1. ZrNb$_3$Re$_4$ (Im$\bar{3}$m): r2SCAN G 122 GPa, E-modulus 315 GPa
2. Mg2Pt (Fd-3m): r2SCAN G 34 GPa, E-modulus 90 GPa
3. bulk Janus 3R-MoSeS: r2SCAN+rVV10 G 37.8 GPa, E-modulus 92.1 GPa, transverse contraction ratio 0.22, calculated density 5.96 g/cm3, B 39.2 GPa, universal anisotropy index (5G_V/G$_R$ + K$_V$/K$_R$ − 6) 4.5
4. PtTl (P6$_3$/mmc): r2SCAN+rVV10 G 31 GPa, E-modulus 86 GPa
5. Pb$_2$TeCl$_2$ (P$\bar{3}$m1): r2SCAN+rVV10 G 14 GPa, E-modulus 38 GPa
6. Hg$_2$NiTeO$_6$ (R$\bar{3}$): r2SCAN+U G 64 GPa, E-modulus 168 GPa
7. SrEr$_2$S$_4$ (Pnma): r2SCAN G 36.9 GPa, E-modulus 93.7 GPa, transverse contraction ratio 0.27, calculated density 5.43 g/cm3, B 66.9 GPa, universal anisotropy index (5G_V/G$_R$ + K$_V$/K$_R$ − 6) 0.18; vs experiment: density = 5.47 g/cm³ (CaFe2O4 type, X-ray density)
8. YFe2Si3 (P-3m1): PBEsol G 86 GPa, E-modulus 217 GPa
9. SrCu$_2$O$_4$ (I4$_1$/a): r2SCAN G 47.5 GPa, E-modulus 126 GPa, transverse contraction ratio 0.33, calculated density 5.52 g/cm3, B 116 GPa, universal anisotropy index (5G_V/G$_R$ + K$_V$/K$_R$ − 6) 1.6
10. Sr$_2$ZnIn (Fm$\bar{3}$m): r2SCAN G 18.1 GPa, E-modulus 45.1 GPa, transverse contraction ratio 0.25, calculated density 4.66 g/cm3, B 29.8 GPa, universal anisotropy index (5G_V/G$_R$ + K$_V$/K$_R$ − 6) 1.4
11. ScCrOS$_2$ (Pnma): r2SCAN G 31 GPa, E-modulus 83 GPa
12. KP4N7 (Pnma): r2SCAN G 90.3 GPa, E-modulus 219 GPa, transverse contraction ratio 0.21, calculated density 3.07 g/cm3, B 127 GPa, universal anisotropy index (5G_V/G$_R$ + K$_V$/K$_R$ − 6) 0.15
13. SrCu$_3$O$_4$ (Cmmm): r2SCAN G 46.3 GPa, E-modulus 120 GPa, transverse contraction ratio 0.30, calculated density 5.35 g/cm3, B 69.8 GPa, universal anisotropy index (5G_V/G$_R$ + K$_V$/K$_R$ − 6) 5.0
14. NaCu3V4O12 (Im-3): r2SCAN G 126 GPa, E-modulus 322 GPa, transverse contraction ratio 0.27, calculated density 5.37 g/cm3, B 238 GPa, universal anisotropy index (5G_V/G$_R$ + K$_V$/K$_R$ − 6) 0.17
15. CaIn$_2$Sb$_2$ (R$\bar{3}$m): r2SCAN+rVV10 G 24.2 GPa, E-modulus 61.2 GPa, transverse contraction ratio 0.27, calculated density 5.37 g/cm3, B 43.7 GPa, universal anisotropy index (5G_V/G$_R$ + K$_V$/K$_R$ − 6) 0.63
16. Ca$_2$Ir$_3$PtSi$_4$ (P$\bar{4}$m2): r2SCAN G 47.8 GPa, E-modulus 130 GPa, transverse contraction ratio 0.37, calculated density 9.52 g/cm3, B 161 GPa, universal anisotropy index (5G_V/G$_R$ + K$_V$/K$_R$ − 6) 0.87
17. Y$_{12}$Co$_6$Sn (Im$\bar{3}$): r2SCAN G 35.0 GPa, E-modulus 86.8 GPa, transverse contraction ratio 0.24, calculated density 5.55 g/cm3, B 55.4 GPa, universal anisotropy index (5G_V/G$_R$ + K$_V$/K$_R$ − 6) 0.00
18. UHfZr$_2$C$_4$ (R3m): r2SCAN G 144 GPa, E-modulus 352 GPa
19. LiPtIn2 (Fm-3m): r2SCAN G 33.5 GPa, E-modulus 90.5 GPa, transverse contraction ratio 0.35, calculated density 10.2 g/cm3, B 101 GPa, universal anisotropy index (5G_V/G$_R$ + K$_V$/K$_R$ − 6) 3.4
20. Sr$_2$AgAu$_3$Ge$_4$ (P$\bar{4}$m2): r2SCAN G 23.7 GPa, E-modulus 64.6 GPa, transverse contraction ratio 0.36, calculated density 8.99 g/cm3, B 77.4 GPa, universal anisotropy index (5G_V/G$_R$ + K$_V$/K$_R$ − 6) 0.20
21. ordered CdSe$_{0.5}$S$_{0.5}$ (Pna2$_1$): r2SCAN+rVV10 G 15 GPa, E-modulus 41 GPa
22. La$_2$AgGaTe$_5$ (Cmc2$_1$): r2SCAN+rVV10 G 21.3 GPa, E-modulus 55.6 GPa, transverse contraction ratio 0.31, calculated density 6.65 g/cm3, B 47.5 GPa, universal anisotropy index (5G_V/G$_R$ + K$_V$/K$_R$ − 6) 0.14
23. CuSiF$_6$·4H$_2$O (P2$_1$/c): r2SCAN+rVV10 G 11.3 GPa, E-modulus 29.6 GPa, transverse contraction ratio 0.31, calculated density 2.69 g/cm3, B 22.1 GPa, universal anisotropy index (5G_V/G$_R$ + K$_V$/K$_R$ − 6) 4.0; vs experiment: density = 2.56 g/cm³ (monoclinic, 298 K)
24. Nb$_3$CoAl$_3$Si$_2$ (P$\bar{6}$2m): r2SCAN G 88.0 GPa, E-modulus 227 GPa, transverse contraction ratio 0.29, calculated density 6.00 g/cm3, B 180 GPa, universal anisotropy index (5G_V/G$_R$ + K$_V$/K$_R$ − 6) 0.52